Simulation summary

Crystal & Space group & Functional & Magnitude of C$_{Q}$(Ba) [MHz] & Highest ν$_{NQR}$(Ba) [MHz] & Main component V$_{zz}$ of the EFG tensor at Ta [×10²¹ V/m²] & Electric field gradient asymmetry η at the tantalum nucleus & Magnitude of C$_{Q}$(Ta) [MHz] & Highest ν$_{NQR}$(Ta) [MHz] \\
\hline
TaBaRbSe$_{4}$ & P2$_{1}$/m & r2SCAN+rVV10 & 31.9 & 18.1 & -8.49 & 0.36 & 651 & 138 \\